Computed values

Within r²SCAN, HoNi4As2 [P42/mnm, #136] is found to have a B0 of 163 GPa.
Within PET-OMat-S (machine-learned potential), LaYSbSe [P2/m, #10] is found to have a B0 of 62 GPa.
full-Heusler Ni2ZrSn was studied in r²SCAN, where its B0 equals 162 GPa.
Pd4Te3Br4 [P-1, #2] was studied in r2SCAN+rVV10, where its B0 equals 24 GPa.
La4CuAg5 [Amm2] was studied in PBEsol, where its B0 equals 56 GPa.
SrMgCo2F8 [P2/m, #10] was studied in r2SCAN+U, where its B0 equals 66 GPa.
Sc2NS [R-3m, #166] was studied in r²SCAN, where its B0 equals 147 GPa.
Within r2SCAN+rVV10, C4H8N2O6U [C2/c, #15] is found to have a B0 of 22 GPa.